r²SCAN gives Lu₂CoB₆ in Pbam a mean Bader basin volume (Lu) of 11.8 Å³, a mean Bader basin volume (Co) of 10.5 Å³ and a mean Bader basin volume (B) of 9.0 Å³.